First-principles data

* amorphous Ta93Hf7 oxide: r2SCAN+rVV10 (remark: a learned potential made the glass) density 7.723 g/cm³, Young's modulus 111.251 GPa, mean coordination of the cations 5.774, mean bond length 1.980 Å, formation energy -3.075 eV/atom
* Mg6 Pd1 Sb2 in P-62m: r2SCAN meta-GGA nearest neighbours (Mg–Pd) 2.72 Å, nearest neighbours (Mg–Sb) 2.89 Å
* cubic V3Sn(111) covered by orthorhombic PdGe(011): r2SCAN+rVV10 work of separation 3.56 J/m², shortest distance across 2.38 Å, contact potential 0.67 eV
* calcium hexafluoroplumbate (CaPbF6) in Fm-3m, Li_Ca, assuming phase equilibrium with the bulk decomposition products: r2SCAN with HSE06 band edges (remark: further charges may be stable) formation energy with Fermi level at valence band top (charge 0) 1.71 eV, formation energy with Fermi level at valence band top (charge -1) 4.45 eV
* As1 In4 P1 Sb2 in R3m, at a pressure of 1 GPa: MACE-MPA-0+D3(BJ) (machine-learned potential) (remark: without LO-TO splitting) highest zone-center phonon 296 cm⁻¹
* Al1 Nb6 Ti8 in R-3: r2SCAN meta-GGA shear modulus 35.4 GPa, Young's modulus 96.9 GPa, Poisson ratio 0.37, density 6.14 g/cm³, hydrostatic bulk modulus 124 GPa, universal anisotropy index 0.08
* As4 Ca2 Ir1 Rh3 in P-4m2: r2SCAN meta-GGA resistivity times mean free path along worst axis 120 ×10⁻¹⁶ Ω m²
* Ba2 Cu1 Ge6 Ni1 in Amm2: DFT (PBEsol) density of states within about 0.2 eV of the Fermi level 0.330 states/eV per atom
* Pd3 Pt1 Zn6 in P21/m: r2SCAN meta-GGA formation energy -0.49 eV per atom
* scheelite-type europium(II) molybdate: r2SCAN+U+rVV10 calculated band gap 0.00 eV
* Al1 Fe1 O3 in R-3: r2SCAN+U calculated least direct gap 2.51 eV
* Fe3 La2 Sn5 in P-1: r2SCAN meta-GGA formation energy -0.42 eV per atom
* La2Pt3AuAl4 in P-4m2: r2SCAN meta-GGA absorption of a small sphere in water (400 to 700 nm) 27 μm²/μm³, absorption of a small sphere in water (700 to 1350 nm) 5.1 μm²/μm³
* Ag1 Br6 Li1 U1 in Pnn2: r2SCAN+U sizes of spin moments (with spin-orbit coupling, U) 1.85 μB, net spin moment (with spin-orbit coupling) 1.90 μB per formula unit
* Ba1 Mn1 S2 in P4/nmm: r2SCAN+rVV10 mean Bader charge (Ba) 1.49 e, mean Bader charge (Mn) 1.16 e, mean Bader charge (S) -1.33 e
* As2 Co1 Sc3 in Pnma: PBEsol+DMFT at 600 K with a fixed double counting magnetic ions' share of the states at the poorer edge of the gap by DMFT, taken as 0 if there is no gap or a wide band sets it 0.00 %
* Br2 Li5 N1 in Immm: r2SCAN meta-GGA isochoric specific heat at 298 K 0.785 J/(g K)
* Ag4 Al3 in C2/m: r2SCAN meta-GGA states at the Fermi level per eV per atom of its element (Ag 4d) 0.053, states at the Fermi level per eV per atom of its element (Al 3p) 0.34
* Hf2VMoGa2 in P-4m2: PBEsol+DMFT largest lasting moment of a d shell in the paramagnet 0.222 μB, largest instantaneous moment of a d shell 1.853 μB, mass enhancement of the quasiparticles 1.131
* silver chloride (AgCl) in P42/mnm, (1 0 0)-oriented surface, d_slab = 10.6 Å: HSE12 calculated smallest direct gap 3.125 eV; vs measured: bulk AgCl (Fm-3m): smallest direct gap = 5.15 eV
* N2 Ti1 V1(0 0 1) surface in P4/mmm, terminated by VN over TiN: r2SCAN meta-GGA work function 3.15 eV
* Ti3Mo in Cmcm: rev-vdW-DF2 (remark: doubtful: it includes the strain energy of another functional's geometry) formation energy -0.04 eV per atom
* In1 Pt2 Zr1 in Fm-3m: DFT (PBEsol) lowest optical phonon at the zone centre (negative if imaginary) 44.44 cm⁻¹
* Al1 In3 Sb4 in P-43m, Sb_i: r2SCAN+rVV10 with HSE06 band edges zero phonon line (hole capture at charge 0) 0.49 eV, relaxation energy (hole capture at charge 0) 0.34 eV
* Li2 Nb1 O6 Ta1 in R3, Ta_Nb: r2SCAN with HSE06 band edges (remark: further charges may be stable) zero phonon line (electron capture at charge +4) 4.18 eV, relaxation energy (electron capture at charge +4) 3.40 eV
* C26H24Br2CoN4O8 in P-1: r2SCAN+rVV10 Curie Weiss temperature -0.071 K
* β-CsBiS2 in P21/c: r2SCAN+rVV10 elastic constant (C11) 26.3 GPa, elastic constant (C12) 16.4 GPa, elastic constant (C13) 10.0 GPa, elastic constant (C22) 46.4 GPa, elastic constant (C23) 18.5 GPa, elastic constant (C33) 45.5 GPa
* Lu2CdS4 in Fd-3m, at 300 K: r2SCAN meta-GGA median free path (heat carriers) 160 nm, median speed (heat carriers) 2.1 km/s, median lifetime (heat carriers) 71 ps
* Sc3 Si1 in Pm-3m: SevenNet-0 (machine-learned potential) volume 20.2 Å³ per atom
* C1 I2 Lu2 in R-3m: r2SCAN shifted to the HSE06 gap with spin–orbit coupling calculated onset above band gap 0.90 eV, onset of direct absorption at 10 per μm 1.78 eV, direct absorption at 589 nm 18 per μm, efficiency of an ideal solar cell 0.5 μm thick by direct absorption 10.2 %
* junction between β-Al0.5In0.5GaO3 and β-AlIn0.5Ga0.5O3, coherently strained to (010)-oriented β-Al0.25In0.5Ga1.25O3: a dielectric-dependent hybrid with spin–orbit coupling electron barrier from the first layer into the second 0.165 eV, calculated first layer's gap 4.66 eV, calculated second layer's gap 5.04 eV
* Ca1 Ni1 Si2(11-20) surface in P63/mmc, d_slab = 5.8 Å: SevenNet-0 (machine-learned potential) surface energy 0.83 J/m²